Calculations on Tl2Cu2GeS4 [No. 68] with DD-RSH-CAM yield a theoretical Eg (DD-RSH-CAM) of 1.82 eV.

Calculations on TlCuThSe3 [No. 63] with DD-RSH-CAM yield a theoretical Eg (DD-RSH-CAM) of 2.34 eV.